DFT results

formula  symmetry  functional  cell volume V (11 atoms) [Å³]
F7H2Hg2  P-1  r2SCAN+rVV10  126.6